Ca3AlN3 (P6_3/m) / r2SCAN / mean electron effective mass 0.28 m_e